Mn3Cr3Ge2 (#155) / r2SCAN / E_f: 0.19 eV per atom